Calculated properties

Tl2CO3(100) (C2/m, no. 12), outermost layer Tl, subsurface Tl and CO3; r2SCAN+rVV10; work of cleavage: 24.4 meV/Å²; direction-averaged surface stress (tensile positive): 0.2 N/m
MgCoF6 (P-31c); r2SCAN+U and HSE06; electronic dielectric constant: 2.64; lattice contribution to the static dielectric constant: 2.88; RI: 1.63; birefringence magnitude: 0.003; reflectance in the transparent region below the gap: 0.057; electronic contribution to the polarizability: 7.37 Å³ per formula unit
TiMo2Se4S2 (P3m1), holes; r2SCAN + SOC (remark: The undoped crystal's own electrons and holes change the coefficient by 10 μV/K or more up to 10²⁰ per cm³ at 300 K, up to 10²⁰ at 600 K and up to 10²¹ at 900 K, and the second set's often at heavier doping and lower temperature too. Those values, of which some even have their sign reversed, hang on the overlap, and on giving electrons and holes the same relaxation time. r2SCAN can close a real gap. HSE06 gives these bands a gap of 0.05 eV); thermoelectric power at 900 K and a carrier density of 1e+18 cm⁻³: 42 μV K⁻¹; thermoelectric power at 900 K and a carrier density of 1e+19 cm⁻³: 43 μV K⁻¹; thermoelectric power at 900 K and a carrier density of 1e+20 cm⁻³: 51 μV K⁻¹; thermoelectric power at 900 K and a carrier density of 1e+21 cm⁻³: 94 μV K⁻¹
Cs2MnF6 (Fm-3m); r2SCAN + SOC; orbital moment of Mn for a-axis magnetisation: -0.017 μ_B
K7BaY2B15O30 (R32), F on O's site, site 18f at 0.04 0.15 0.63, in the growth that favours it most; r2SCAN with HSE06 band edges; defect formation energy ΔH_D,q (q = +1, E_F = E_V): -2.65 eV; defect formation energy ΔH_D,q (q = 0, E_F = E_V): 2.42 eV; defect formation energy ΔH_D,q (q = -1, E_F = E_V): 7.97 eV
ScZr3Fe8 (R3m); r2SCAN; B_0: 133 GPa
Cu10Zn4FeGe5S20 (C2, no. 5); r2SCAN; E_hull: 4 meV/atom; crystal binding energy relative to isolated atoms: 3.74 eV/atom; D_calc: 4.39 g cm⁻³
In2SnTe (I-42d), at 600 K; r2SCAN+rVV10; percentage ratio of third-order to harmonic forces under classical thermal sampling: 29; percentage contribution of four-phonon processes to the scattering of heat-carrying phonons: 33; 100 × κ_C/(κ_P + κ_C): 7
Sr2Y4Cu2Fe2O13 (C2/c, no. 15); r2SCAN+U; yttrium 4d occupation number per atom: 1.2; mean energy of the filled yttrium 4d states measured from the valence band edge: -3.08 eV; copper 3d occupation number per atom: 9.2; mean energy of the filled copper 3d states measured from the valence band edge: -3.53 eV; iron 3d occupation number per atom: 5.7; mean energy of the filled iron 3d states measured from the valence band edge: -5.45 eV
Sc3B4O (R-3m, no. 166); r2SCAN; V/N: 10.3 Å3/atom
CaY2Te4 (P2/m, no. 10), p-type carriers; HSE06 + SOC; thermoelectric power at 600 K and a carrier density of 1e+18 cm⁻³: 501 μV K⁻¹; thermoelectric power at 600 K and a carrier density of 1e+19 cm⁻³: 310 μV K⁻¹; thermoelectric power at 600 K and a carrier density of 1e+20 cm⁻³: 154 μV K⁻¹; thermoelectric power at 600 K and a carrier density of 1e+21 cm⁻³: 46 μV K⁻¹
film of CaF2(111) on MgPdF6(0001); r2SCAN+rVV10; ideal work of separation: 0.433 J/m^2; closest atomic contact across the interface: 1.98 Å; interface dipole potential: -1.98 eV
ZnSn3Nb2O9 (Cm, no. 8), neutral V_O center; r2SCAN; change in total cell magnetization due to one vacancy: 0.00 μ_B
AgAuTeSe3 (P21/m); HSE06 + SOC; intrinsic thermopower at room temperature: 2 μV K⁻¹; intrinsic thermopower at 600 K: 10 μV K⁻¹; intrinsic thermopower at 900 K: 4 μV K⁻¹
Na2HfTeO6 (R-3); r2SCAN; energy spacing of the two uppermost valence bands: 0.00 eV
Bi2MgO6 (P42/mnm); r2SCANh; E_f: -1.35 eV/atom
BaTbMn2O6 (Cmmm, no. 65); r2SCAN+U; μ_Mn (excl. 4f moments): 3.11 μ_B
Ta2CrCu (P4/mmm, no. 123); HSE06; B_0: 207 GPa
SiC, F diffusing interstitially, 4H, q = -1; RPA+ on r2SCAN's orbitals (remark: this method missed its lab check); ΔE_m for migration in the (0 0 1) plane: 2.72 eV
Ga2TeSe2 (I4_1md, no. 109); r2SCAN + SOC; magnitude of the valence-band spin splitting: 0.00 meV; conduction-band spin splitting: 1 meV; conduction-band spin-splitting constant α: 0.13 eV Å
wurtzite GaSb (P63mc); r2SCAN + SOC (remark: The undoped crystal's own electrons and holes change the coefficient by 10 μV/K or more up to 10¹⁹ per cm³ at 600 K and up to 10¹⁹ at 900 K, and the second set's often at heavier doping and lower temperature too. Those values, of which some even have their sign reversed, hang on the gap, and on giving electrons and holes the same relaxation time. r2SCAN usually makes a gap too narrow. HSE06 gives these bands a gap of 0.50 eV); intrinsic thermopower at room temperature: -118 μV K⁻¹; intrinsic thermopower at 600 K: -156 μV K⁻¹; intrinsic thermopower at 900 K: -164 μV K⁻¹
Zr3TeSeS4, atomically thin sheet; LDA; E_vac − E_CBM: 5.41 eV
Ca3Au7Si4 (Imm2, no. 44); r2SCAN; unscreened Drude plasma energy: 3.88 eV; smallest principal Drude plasma energy ħω_p: 2.99 eV; lowest plasmon energy: 13.10 eV; localised surface plasmon Q factor (−ε_1/ε_2) for 633 nm light: 0.05; solar absorptance α_s (opaque): 43 %; visible transmittance T_vis at a film thickness of 10 nm: 24 %
Sr3In2(SeO3)6 (R-3c, no. 167); HSE06; calculated direct band gap: 5.38 eV; calculated fundamental gap including spin–orbit effects: 5.33 eV
L10 MnGa (P4/mmm), (101) surface; r2SCAN+rVV10; electron work function: 4.62 eV
ScCr(BO3)2 (R-3, no. 148); r2SCAN+U and HSE06; strongest infrared line wavenumber: 1218 cm^-1; intensity of the strongest infrared line: 5775 km/mol; total IR intensity: 10393 km/mol; maximum polar-mode LO frequency ω_LO: 1394 cm^-1
Cr5Al (Cmmm, no. 65); r2SCAN; E_f: -0.08 eV/atom
Sr3Ag2Sn4 (C2/m, no. 12); r2SCAN; C44: 23.8 GPa; C55: 16.5 GPa; C66: 36.5 GPa; C15: -3.1 GPa; C25: 1.6 GPa; C35: -2.2 GPa
WReC2 (P6_3/mmc, no. 194); r2SCAN; E_f: 0.05 eV/atom
Mn6O5F7 (P1, no. 1); HSE06; max abs(m) in Mn atomic spheres: 3.78 μ_B; max abs(m) in O atomic spheres: 0.11 μ_B
P63/m Nb3Se4(10-10) on P6/mmm TaB2(10-11); r2SCAN+rVV10; ideal work of separation: 1.61 J/m^2; closest atomic contact across the interface: 2.37 Å; contact potential: -0.858 eV
Si0.78La0.22O1.47N0.28 glass; r2SCAN+rVV10 (remark: a learned potential made the glass; this method failed its lab check; its conductivities tend to be low); Allen–Feldman κ at 600 K: 0.892 W/m-K